Computed values

cubic MgZnSc<sub>4</sub>S<sub>8</sub> [F-43m] by MACE-MPA-0 (machine-learned potential) → conventional cell volume (56 atoms) 1203 Å³, volume per atom 21.48 Å³
rhombohedral Sr<sub>3</sub>Ni<sub>2</sub>Al<sub>7</sub> [R-3m] by r2SCAN → volume of the conventional unit cell (hexagonal axes) 731.9 Å³, number of formula units Z 3
tetragonal Li<sub>2</sub>BeSi<sub>2</sub> [I4<sub>1</sub>/amd] by r2SCAN → volume of the unit cell 262.4 Å³, number of atoms in the cell 20, volume per atom 13.12 Å³
monoclinic MgCdZnTe<sub>2</sub>Se [C2] by PBEsol → cell volume V 707.8 Å³, number of formula units Z 4
CaGaGeH [P3m1] by LDA → unit cell volume 65.18 Å³, number of atoms in the cell 4
Sn2SiS4 [P21/c] by r2SCAN+rVV10 → volume of the conventional unit cell 696.6 Å³, number of formula units Z 4, volume per atom 24.88 Å³
trigonal FeRhNi<sub>2</sub> [P3m1] by RPBE → cell volume V (Z = 1) 50.10 Å³, volume per atom 12.53 Å³
BAl2As3 [P3m1] by PET-OMAD-S+D3(BJ) (machine-learned potential) → unit cell volume 115.8 Å³, number of atoms in the cell 6
SrTiO3 [Amm2] by CHGNet 0.3.0 (machine-learned potential) → unit cell volume (Z = 2) 123.5 Å³, volume per atom 12.35 Å³
triclinic TiSnTeSSe<sub>2</sub> [P1] by LDA → cell volume V (Z = 1) 165.6 Å³
tetragonal Ti<sub>2</sub>SiAs<sub>3</sub> [P-4m2] by r2SCAN → volume of the unit cell (Z = 1) 96.84 Å³, volume per atom 16.14 Å³
rhombohedral Ba<sub>2</sub>Mg<sub>2</sub>Al<sub>15</sub> [R-3m] by r2SCAN → unit-cell volume (hexagonal axes, 57 atoms) 1143 Å³
trigonal CsNb<sub>12</sub>C<sub>8</sub>Se<sub>8</sub> [P-3m1] by r2SCAN → volume of the conventional unit cell (29 atoms) 545.2 Å³
trigonal CSi<sub>5</sub> [P-3m1] by PBEsol → cell volume (12 atoms) 212.9 Å³
orthorhombic TaTiV<sub>2</sub>N<sub>4</sub> [Pmm2] by HSE12s → unit cell volume 73.51 Å³, number of atoms in the cell 8
tetragonal Ba<sub>24</sub>TiSi<sub>7</sub>O<sub>40</sub> [I-4m2] by r2SCAN0 → unit cell volume (Z = 2) 2389 Å³
monoclinic Nb<sub>3</sub>WCo<sub>2</sub>Si<sub>4</sub> [C2] by N12 → volume of the conventional unit cell (20 atoms) 275.9 Å³
orthorhombic Mo<sub>3</sub>Pt<sub>4</sub>Co [Cmm2] by rVV10 → unit cell volume (Z = 2) 248.3 Å³
tetragonal Y<sub>2</sub>MnIrPb<sub>2</sub> [P-4m2] by RPBE → unit cell volume 148.5 Å³, number of formula units Z 1
orthorhombic Ba<sub>2</sub>AcNbO<sub>6</sub> [Imm2] by r2SCAN → conventional cell volume 345.6 Å³, number of formula units Z 2
trigonal GeHf<sub>2</sub>C<sub>2</sub>Sn [P3m1] by PET-MAD-S 1.6 (machine-learned potential) → volume of the conventional unit cell 110.8 Å³, number of formula units Z 1
trigonal PtCoNi [P3m1] by r2SCAN → volume of the unit cell (6 atoms) 75.47 Å³
cubic NaBi<sub>2</sub> [Fd-3m] by LDA → cell volume V (Z = 8) 791.6 Å³
monoclinic Cd<sub>4</sub>HgS<sub>2</sub>Se<sub>3</sub> [Cm] by PBEsol → unit cell volume (20 atoms) 539.0 Å³
(ClO2)SbF6 [P2/c] by r2SCAN+rVV10 → unit cell volume 278.4 Å³, number of atoms in the cell 20
GeTaWS7 [Pmc21] by r2SCAN+rVV10 → conventional cell volume (80 atoms) 1559 Å³, volume per atom 19.49 Å³
Ti8Ir4PtAu3Zn2 [Amm2] by r2SCAN → conventional cell volume (36 atoms) 567.0 Å³
orthorhombic Tl<sub>2</sub>PdF<sub>3</sub>Br [Amm2] by PBEsol → cell volume (14 atoms) 303.6 Å³, volume per atom 21.69 Å³
CaSc2Ni3 [P4/mmm] by TM → unit-cell volume 100.4 Å³, number of atoms in the cell 6, volume per atom 16.73 Å³
tetragonal AuAlGeSe<sub>4</sub> [I-4] by r2SCAN+rVV10 → volume of the unit cell 341.3 Å³, number of atoms in the cell 14
tetragonal ZrHfO<sub>4</sub> [I4<sub>1</sub>/a] by LDA → unit cell volume (24 atoms) 255.2 Å³
KMoReO6 [F-43m] by r2SCAN → conventional cell volume (36 atoms) 451.1 Å³